orthorhombic As1 Fr3 Tl1 in Cmcm by r2SCAN+rVV10 -> formation enthalpy -0.32 eV atom⁻¹
Y3CoAl3Ge2 in P-62m by DFT (r2SCAN) -> Drude plasma frequency 2.76 eV, r.m.s. Fermi speed 4.57 ×10⁵ m/s, resistivity–mean free path product (ρλ) 30.5 ×10⁻¹⁶ Ω m², minimum plasma frequency 2.56 eV, Drude plasma energy (maximum over directions) 3.13 eV, electrical resistivity times electron mean free path (ρ·λ) for transport along the best axis 23.0 ×10⁻¹⁶ Ω m²
cubic In2 Ni1 in Fm-3m, keeping the PdIn<sub>2</sub> lattice by DFT (r2SCAN) (remark: without LO-TO splitting) -> highest Γ-point phonon frequency 131 cm^-1
monoclinic As3 N5 in C2/c, keeping the P<sub>3</sub>N<sub>5</sub> lattice by HSE06+BSE -> real part of the complex refractive index at 589 nm with excitonic effects 2.233
tetragonal Pd4 Ti1 in I4/m by DFT (PBEsol) -> C<sub>33</sub> 249.2 GPa, C<sub>44</sub> 99.32 GPa, isotropic Poisson ratio (VRH) 0.352, v<sub>L</sub> (polycrystal) 5.176 km/s, polycrystalline transverse sound velocity 2.475 km/s, Debye temperature from elastic constants 339.1 K
orthorhombic K3 P11 in Pbcn, at T = 300 K by r2SCAN+rVV10 -> κ<sub>L</sub> along a 0.54 W/(m·K), phonon thermal conductivity along b 0.52 W/(m·K), lattice thermal conductivity along the c axis 0.49 W/(m·K)
tetragonal Se4 Ti5 in I4/m by DFT (r2SCAN) -> d<sub>NN</sub>(Ti–Se) 2.60 Å
monoclinic Ag1 Au2 Sn4 in C2/m by DFT (r2SCAN) -> L* (CIELAB colour) 90, redness (a*) -1, colour coordinate b* 0.00, chroma C* 1
tetragonal Al5 Ca2 Ga2 in P4/mmm by DFT (r2SCAN) -> shortest Ga–Ga bond length 2.45 Å, d<sub>NN</sub>(Ga–Al) 2.63 Å, d<sub>NN</sub>(Ca–Al) 2.95 Å, d<sub>NN</sub>(Ca–Ga) 3.19 Å
orthorhombic Ir1 Pd2 Zn8 in Immm by DFT (r2SCAN) -> R at λ = 450 nm 48 %, R at λ = 550 nm 56 %, R at λ = 633 nm 59 %, R at λ = 650 nm 59 %
YZn(110) on top of Ca<sub>3</sub>BiN(110) by r2SCAN+rVV10 -> shortest nearest-neighbor distance across the interface 3.19 Å
monoclinic Ag1 Cl4 Na1 in P2<sub>1</sub>/c by r2SCAN+rVV10 -> energy above hull (E<sub>hull</sub>) 17 meV/atom, cohesive energy per atom 2.61 eV atom⁻¹, crystal density 3.13 g/cm3